First-principles data

Compound & Symmetry & Theory & Result \\
\hline
AuPd$_2$Y$_2$ & P4/mbm & PBEsol & volume of the unit cell (Z = 2) 204.1 Å³ \\
GeS$_2$ & I-42d & r²SCAN & volume of the unit cell (12 atoms) 290.6 Å³ \\
Co$_8$Mg & I4/mmm & r²SCAN & volume of the unit cell 205.4 Å³; number of atoms in the cell 18 \\
Hf$_2$WNbO$_8$ & Cm & r²SCAN & volume of the unit cell (24 atoms) 311.8 Å³ \\
Th$_2$CoN$_3$ & Immm & r²SCAN & volume of the unit cell (12 atoms) 169.1 Å³ \\
PdKH$_4$ & Cmcm & r2SCAN+rVV10 & volume of the unit cell 316.6 Å³; number of formula units Z 4 \\
GaSi$_3$ & P3 & r²SCAN & volume of the unit cell (Z = 20) 1634 Å³ \\
Ga$_2$CdLi & P2/m & PBEsol & volume of the unit cell (Z = 3) 209.1 Å³ \\